La2YScS4 [P2/m] by DFT (r2SCAN) -> DOS at the Fermi level 0.46 per eV per atom
Ce2Th3O9 [I-4m2] by r2SCAN+U -> electron DOS effective mass 1.2 mₑ, effective density of states in the conduction band at 300 K 3.3e+19 cm^-3, energy of the next same-spin conduction band above the lowest conduction band 0.97 eV, E_CBM(opposite spin) − E_CBM 0.16 eV, m_h* (DOS) 20 mₑ, effective valence band density of states (300 K) 2.3e+21 cm^-3
Sr3Au5 [Cmcm] by DFT (r2SCAN) -> reflectivity at 450 nm 44 %, reflectivity at 550 nm 49 %, reflectivity at 633 nm 44 %, reflectivity at 650 nm 45 %
Y3Pd5 [P-62m] by DFT (r2SCAN) -> mean net atomic charge of Y from Bader analysis 1.75 e, mean net atomic charge of Pd from Bader analysis -1.05 e